First-principles data

With r2SCAN+rVV10, we obtain for NbAs(001) on NbGa3(001) a closest atomic contact across the interface of 2.60 Å and a CPD of -0.106 eV.
Calculations on electrons in the conduction band of Ca2Sb2O2Se3 (C2/m) with r2SCAN + spin-orbit coupling (remark: The undoped crystal's own electrons and holes change the coefficient by 10 μV/K or more up to 10¹⁸ per cm³ at 600 K and up to 10¹⁹ at 900 K, and the second set's often at heavier doping and lower temperature too. Those values hang on the gap, and on giving electrons and holes the same relaxation time. r2SCAN usually makes a gap too narrow. HSE06 gives these bands a gap of 0.63 eV) yield a S (300 K, doping 1e+18 cm⁻³) of -462 μV/K, a S (300 K, doping 1e+19 cm⁻³) of -268 μV/K, a S (300 K, doping 1e+20 cm⁻³) of -106 μV/K and a S (300 K, doping 1e+21 cm⁻³) of -51 μV/K.
Calculations on GaAu6Sr2 (Fm-3m) with r²SCAN yield a volume-normalized absorption cross section of a small nanosphere in water (400–700 nm) of 22 μm²/μm³ and a volume-normalized absorption cross section of a small nanosphere in water (700–1350 nm) of 5.2 μm²/μm³.
With r²SCAN, we obtain for AgMnF6 (R-3) a volume per atom of 12.7 Å^3/atom.
With r²SCAN, we obtain for Ga4Zn3PtBa2 (P-4m2) an interband ε_2 at 3 eV of 9.2 and an interband ε_2 at 5 eV of 6.1.
Calculations on interstitial Br diffusion in gallium mononitride (wurtzite, 1- charge state) with CCSD(T) embedded in RPA+ (remark: this method missed its lab check) yield a 3D migration barrier of 1.49 eV.
With r2SCAN+rVV10, we obtain for Pr4HgSe3 (I4/mmm) a volumetric mass density of 7.41 g/cm^3, an energy relative to the most stable decomposition products of -2 meV/atom and a density of states at the Fermi level of 0.34 per eV per atom.
Calculations on Sn2Al2KRb (P4mm) with r²SCAN yield a mean Bader charge on rubidium atoms of 0.70 e, a mean Bader charge on potassium atoms of 0.74 e, a mean Bader charge on aluminum atoms of 0.80 e and a mean Bader charge on tin atoms of -1.51 e.
Calculations on C12H14N2NiO4 (C2/c) with r2SCAN+rVV10 yield an elastic stiffness C11 of 54.3 GPa, an elastic stiffness C12 of 40.2 GPa, an elastic stiffness C13 of 35.4 GPa, an elastic stiffness C22 of 46.7 GPa, an elastic stiffness C23 of 33.9 GPa and an elastic stiffness C33 of 42.7 GPa.
Calculations on Cr3Ba2As2O2 (I4/mmm) with r2SCAN + spin-orbit coupling yield a magnetic anisotropy constant K of 0.52 MJ/m³ and a magnetocrystalline energy of 0.19 meV per magnetic atom.
Calculations on CuTiSi (P-62m) with r²SCAN yield a minimum copper–silicon bond distance d_min of 2.37 Å and a minimum titanium–silicon bond distance d_min of 2.61 Å.
Calculations on Dy(10-11) on CaGa2As2(11-20) with r2SCAN+rVV10 yield a closest atomic contact across the interface of 2.83 Å and an interfacial dipole energy of -0.35 eV.
Calculations on the (110) surface of Cd2Sb2AsCl (C2/c) with r2SCAN+rVV10 yield a surface ionization potential of 4.94 eV.
Calculations on FeCo16NiS16 (P4/mmm) with r²SCAN yield a volume per atom of 13.6 Å^3/atom.
With HSE06, we obtain for α-lithium boronitride a theoretical min. direct gap of 5.20 eV.
With r2SCAN shifted to the HSE06 gap, we obtain for NbSn6OF15 (Cc) a RI at 589 nm (along b) of 1.76, an index of refraction at 23° to the a-axis for a wavelength of 589 nm of 1.78 and a refractive index at 24° from [001] at a wavelength of 589 nm of 1.87.
Calculations on PdMgF6 (R-3) (temp. 300 K) with r²SCAN yield a κ_lat of 10 W/(m K), an isotopically pure lattice thermal conductivity of 10 W/(m K), a lattice thermal conductivity including grain-boundary scattering (100 nm grains) of 7.2 W/(m K), a lattice contribution to the thermal diffusivity of 3.8 mm²/s, a C_V of 2.76 MJ/(m³ K) and a heat-capacity-weighted anharmonic phonon linewidth as a percentage of frequency of 1.8.
Calculations on electrons in the conduction band of GaZn2AgTe4 (I-42m) with HSE06 + spin-orbit coupling yield a largest ratio of power factor to scattering time at 300 K of 3.6 ×10¹⁰ W/(m K² s), a largest ratio of power factor to scattering time at 600 K of 19 ×10¹⁰ W/(m K² s) and a largest ratio of power factor to scattering time at 900 K of 37 ×10¹⁰ W/(m K² s).
Calculations on AlB2-type titanium diboride with r²SCAN yield a surface energy γ of the lowest-energy face in its most stable termination of 3.24 J/m2 and a work function ϕ of the energetically favoured termination of the easiest-to-form crystal face of 4.53 eV.
With r²SCAN, we obtain for vanadium aluminium carbide (R-3m) (fixed Ti2AlC cell) a (ρλ)_c of 10.19 10⁻¹⁶ Ω m².
Calculations on Tl2Fe3B2 (Cmmm) with PBEsol+DMFT yield a max. long-lived d moment (PM state) of 2.537 Bohr magnetons and a largest instantaneous d-shell magnetic moment of 2.710 Bohr magnetons.
Calculations on PdNi3Ti3As4 (Pm) with r²SCAN yield a Bader volume averaged over Ti sites of 10.2 Å^3, a Bader volume averaged over Ni sites of 12.7 Å^3, a Bader volume averaged over Pd sites of 16.7 Å^3 and a Bader volume averaged over As sites of 19.9 Å^3.
Calculations on AuScS2 (C2/c) with r²SCAN yield a minimum gold–sulfur bond distance d_min of 2.31 Å and a minimum scandium–sulfur bond distance d_min of 2.57 Å.
With HSE06 + spin-orbit coupling, we obtain for holes in Ca3InP3 (Pnma) a S (300 K, doping 1e+18 cm⁻³) of 456 μV/K, a S (300 K, doping 1e+19 cm⁻³) of 268 μV/K, a S (300 K, doping 1e+20 cm⁻³) of 118 μV/K and a S (300 K, doping 1e+21 cm⁻³) of 26 μV/K.
With r²SCAN, we obtain for Sc2Ir4AlSi3 (P-4m2) a mean Bader charge on scandium atoms of 1.71 e, a mean Bader charge on iridium atoms of -2.32 e, a mean Bader charge on aluminum atoms of 2.09 e and a mean Bader charge on silicon atoms of 1.25 e.
With r²SCAN, we obtain for dipotassium hexafluororhenate (P-3m1) a Curie–Weiss θ of -9.6 K.
Calculations on Mg_Y in Y6SeO12 (R-3) (at the chemical potentials of the host's decomposition phases) with r2SCAN with HSE06 band edges (remark: further charges may be stable) yield a defect formation energy of the +1 charge state for E_F at the valence band edge of 0.64 eV, a defect formation energy of the 0 charge state for E_F at the valence band edge of 1.80 eV and a defect formation energy of the -1 charge state for E_F at the valence band edge of 2.96 eV.
Calculations on Na4H2O2BrCl (Pm) with PBEsol yield an average ε_∞ of 2.641 and a static refractive index n(0) averaged over directions of 1.625.
With r²SCAN, we obtain for AgPt (P-3m1) a ρ(300 K) of 6.8 micro-ohm cm.
Calculations on C7H8ClNOZn (P212121) with r2SCAN+rVV10 yield an E_form of -0.30 eV per atom.
Calculations on Nb2EuBa3O9 (P-3m1) with r²SCAN yield a (ρλ)_max (worst transport axis) of 112 ×10⁻¹⁶ Ω m² and a transport spin polarization P_t of 100 %.
With the study of a defect (r2SCAN+rVV10, against HSE06's band edges, with one trapped carrier's self-interaction removed), we obtain for Ga_Ge in PtGeSbS4Cl3 (P-1) an E_form (mid-gap Fermi level, growth conditions favoring the defect) of 0.72 eV.